Calculated properties

Within GGA-PBEsol, LiK₂AlCl₆ (lithium potassium aluminum chloride) (Fm3̄m, no. 225) is found to have a conventional cell volume (Z = 4) of 907.7 Å³.
MgYCuAs2 (Cm) was studied in MACE-MPA-0 (machine-learned potential), where its conventional cell volume (10 atoms) equals 208.4 Å³.
SnSi₅ (tin silicide) (P3m1, no. 156) was studied in WC, where its conventional cell volume equals 133.0 Å³ and its number of formula units Z equals 1.
Within MACE-MPA-0 (machine-learned potential), CdPb₅Se₆ (cadmium lead selenide) (C2/m, no. 12) is found to have a conventional cell volume of 697.5 Å³ and a number of formula units Z of 2.